DFT results

Formula	Functional	Rigidity modulus μ of the isotropic aggregate [GPa]	Orientation-averaged Young's modulus [GPa]	ν (polycrystalline)	c11 [GPa]	c12 [GPa]	c13 [GPa]	experiment
aluminum arsenide	r²SCANh	46.1	115	0.252	120	56.7	56.7	shear modulus 44 GPa, Young's modulus 116 GPa, Poisson's ratio 0.27, C11 120.2 GPa, C12 57.5 GPa (zincblende)